DFT results

We ran r2SCAN + SOC on electrons in CdIn2GeN4 in I-42m (remark: The undoped crystal's own electrons and holes change the coefficient by 10 μV/K or more up to 10¹⁸ per cm³ at 600 K and up to 10¹⁸ at 900 K, and the second set's often at heavier doping and lower temperature too. Those values hang on the gap, and on giving electrons and holes the same relaxation time. r2SCAN usually makes a gap too narrow. HSE06 gives these bands a gap of 1.16 eV) and found that its Seebeck coefficient α for a doping density of 1e+18/cm³ at 900 K is -185 μV/K and its Seebeck coefficient α for a doping density of 1e+19/cm³ at 900 K is -146 μV/K.

When SrBON in P2₁/c is calculated with r2SCAN meta-GGA, the rms displacement of O along the a axis at 298 K is 0.092 Å, the RMS atomic displacement (O, b axis, 298 K) is 0.086 Å, the u_rms,∥c(O, 298 K) is 0.113 Å, the rms displacement of N along the a axis at 298 K is 0.080 Å, the RMS atomic displacement (N, b axis, 298 K) is 0.072 Å and the u_rms,∥c(N, 298 K) is 0.110 Å.

We ran r2SCAN+rVV10 on MgS2O6F2 in P-3 and found that its elastic stiffness constant C15 is -1.1 GPa.

We ran v2-sregTM on CdNi₂Pd in P4/mmm and found that its calculated VBM–CBM gap is 0.00 eV.

When In₅CuPd₆ in Immm is calculated with r2SCAN meta-GGA, the orbital-resolved DOS at EF for Pd 4d (eV⁻¹ per Pd atom) is 0.24, the orbital-resolved DOS at EF for Cu 3d (eV⁻¹ per Cu atom) is 0.14, the orbital-resolved DOS at EF for In 5s (eV⁻¹ per In atom) is 0.082 and the orbital-resolved DOS at EF for In 5p (eV⁻¹ per In atom) is 0.36.

We ran r2SCAN meta-GGA on CuHfGeAs in P4/nmm and found that its CIELAB a* − b* is -0.9.

When CuNiF4 in Cmmm is calculated with r2SCAN+U shifted to the HSE06 gap, the long-wavelength limit of the optical refractive index n∞ is 1.56, the ε_inf is 2.42, the refractive index at 589 nm is 1.57, the Δn (long-wavelength limit) is 0.030, the optical anisotropy Δn (589 nm) is 0.033 and the Abbe no. is 45.

We ran r2SCAN+U shifted to the HSE06 gap on Ni₂Sr₃O₆ in R-3c and found that its long-wavelength limit of the optical refractive index n∞ is 2.18, its ε_inf is 4.74, its refractive index at 589 nm is 2.31, its Δn (long-wavelength limit) is 0.100, its optical anisotropy Δn (589 nm) is 0.126 and its Abbe no. is 9.4.

When Pd₃NiTi₂ZrAs₄ in Pm is calculated with r2SCAN meta-GGA, the ρλ along the worst axis is 183 ×10⁻¹⁶ Ω m².

We ran r2SCAN with HSE06 band edges on a gold vacancy defect in KAuI₄O₁₂ in C2 (reservoirs: phases into which the host would decompose) (remark: further charges may be stable) and found that its defect formation energy at mid-gap is 2.59 eV.

We ran HSE06 hybrid DFT on iron at the magnesium position in Mg₂SrN₂ in P-3m1 and found that its (+/0) defect level above the top of the valence band is 1.69 eV and its (+/0) defect level below the bottom of the conduction band is 1.22 eV.

We ran DFT (PBEsol) on InFeSc₂ in P4/mmm and found that its atomic volume is 18.1 Å3/atom.